Computed values

Mg2TiWN4 (space group I-4m2) by r²SCAN → avg. imaginary dielectric constant from band-to-band transitions (800–2500 nm) 6.1, ⟨σ_abs⟩/V over the 700–1350 nm band for a small sphere in H₂O 11.6 μm² per μm³, ⟨σ_abs⟩/V over the 400–700 nm band for a small sphere in H₂O 20.7 μm² per μm³